Calculated properties

Q: What does mBJ give for Ca3MgO12 in C2?
A: The hole mass (harmonic mean over directions) is 3.284 m_e.

Q: What does revTPSS give for Sc2InGa2N5 in R3m, rhombohedral?
A: The hole mass (harmonic mean over directions) is 0.480 m_e.

Q: What does mBEEF give for CsNa2SbSe4 in I-42m (+1.6% uniaxial strain along [100], other dimensions held)?
A: The hole mass (harmonic mean over directions) is 3.299 m_e, the energy relative to the unstrained cell is 0.972 meV/atom and the uniaxial stress, positive in tension is 0.604 GPa.

Task: estimate the r2SCAN+D4 result for CH4N2S (thiourea) in P2_1/c, monoclinic (pressurized to 2 GPa).
Answer: hole mass (harmonic mean over directions) 2.429 m_e

Task: estimate the MS-PBEl result for BaSr2CdTe4 in P2/m.
Answer: hole mass (harmonic mean over directions) 0.381 m_e

Task: estimate the DFT (PBEsol) result for K5H4I in Immm, orthorhombic (remark: doubtful).
Answer: hole mass (harmonic mean over directions) 3.927 m_e

Q: What does SCAN give for K2GeCl6 in I4/m (remark: doubtful)?
A: The hole mass (harmonic mean over directions) is 1.904 m_e.

Task: estimate the MGGAC result for Li2ZrCl6 in R-3.
Answer: hole mass (harmonic mean over directions) 1.916 m_e

Task: estimate the OFR2 result for ZnSnAsP in I2_12_12_1, orthorhombic (+3.6% axial strain along [100] at fixed cross-section) (remark: doubtful: the gap is so narrow that the bands may be inverted).
Answer: hole mass (harmonic mean over directions) 0.070 m_e

Task: estimate the OFR2 result for K4SeSO6 in P3m1, trigonal (remark: doubtful).
Answer: hole mass (harmonic mean over directions) 5.263 m_e

Q: What does DFT-LDA give for Ba4SrO5 in I4/m, tetragonal?
A: The hole mass (harmonic mean over directions) is 0.972 m_e.

Q: What does r2SCAN+D3(BJ) give for As2SSe2 in R-3m (+1.2% uniaxial strain along [11-20]) (remark: doubtful)?
A: The hole mass (harmonic mean over directions) is 0.421 m_e.